Crystal & Space group & Method & Result \\
\hline
Cs$_2$TeO$_3$ & P321, #150 & MACE-MPA-0 (machine-learned potential) & unit cell volume 338.9 Å³; number of formula units Z 2 \\
Ra$_4$SrH$_{10}$ & R$\bar{3}$m, #166 & r²SCAN & volume of the unit cell (hexagonal axes, 45 atoms) 994.0 Å³; volume per atom 22.09 Å³ \\
Sr$_2$Si & Pnma, #62 & GGA-PBEsol & cell volume V 383.7 Å³; number of atoms in the cell 12; volume per atom 31.98 Å³ \\
InGa$_3$PBiSb$_2$ & Cm, #8 & PET-OMAD-S (machine-learned potential) & unit-cell volume (16 atoms) 452.8 Å³; volume per atom 28.30 Å³ \\
Ba4Sb2O & I4mm & r2SCAN+rVV10 & volume of the conventional unit cell (Z = 2) 504.3 Å³ \\
Sc3MgRu2 & P4/mmm & r²SCAN & volume of the unit cell (6 atoms) 113.3 Å³ \\
Zr3N2O3 & Cmcm & SevenNet-0 (machine-learned potential) & unit cell volume 473.4 Å³; number of formula units Z 4 \\
Sb2OSe2 & Cmc21 & SevenNet-l3i5 (machine-learned potential) & cell volume V 493.5 Å³; number of formula units Z 4 \\
NaTlInNbTe$_4$ & I222, #23 & r²SCAN & volume of the conventional unit cell 556.5 Å³; number of atoms in the cell 16 \\
Mg$_3$NiFe$_2$O$_4$(BO$_3$)$_2$ & Pbam, #55 & r2SCAN+U & volume of the conventional unit cell (Z = 2) 342.4 Å³ \\
Fe$_2$Pt$_2$PdNi & Cm, #8 & EAM (force field) & unit cell volume 154.1 Å³; number of atoms in the cell 12; volume per atom 12.84 Å³ \\
Ti$_4$MnMoNi$_2$ & P4/mmm, #123 & SevenNet-l3i5 (machine-learned potential) & unit cell volume 112.9 Å³; number of formula units Z 1 \\
TiO2-II & Pbcn & rigid-ion Morse (force field) & conventional cell volume (12 atoms) 125.0 Å³ \\
Hf$_2$Zr$_2$Se$_5$Te$_3$ & Pm, #6 & r2SCAN+D3(BJ) & volume of the conventional unit cell 332.0 Å³; number of formula units Z 1; volume per atom 27.67 Å³ \\
TlInSiSe$_4$ & I$\bar{4}$, #82 & r2SCAN+rVV10 & unit-cell volume 400.0 Å³; number of atoms in the cell 14; volume per atom 28.57 Å³ \\
FeB-type HfSi & - & GGA-PBE & volume of the unit cell (8 atoms) 137.9 Å³ \\